First-principles data

Calculations on ZrV3CN3 (space group Amm2) with PET-OMAD-S (machine-learned potential) yield an atomic volume of 9 Å³/atom. Calculations on B3P2Sb (space group P-4m2, no. 115) with PBE0+SOC yield an atomic volume of 13 Å³/atom. Calculations on SnAuCa2 (space group P4/mmm, no. 123) with r2SCAN meta-GGA yield an atomic volume of 26 Å³/atom. Calculations on Ti2BS (space group R-3m, no. 166) with DFT (PBEsol) yield an atomic volume of 13 Å³/atom. Calculations on BaLi2AlS4 (space group I222) with PET-OMAD-S (machine-learned potential) yield an atomic volume of 22 Å³/atom. Calculations on Cu2SrTe2 (space group Fmmm, no. 69) with PET-OMat-S (machine-learned potential) yield an atomic volume of 25 Å³/atom. With PBEsol+D3(BJ), we obtain for KRbCs2Cl2F2 (space group P2/m, no. 10) an atomic volume of 30 Å³/atom. With vdW-DF-cx, we obtain for BaSrAs (space group R-3m) an atomic volume of 46 Å³/atom.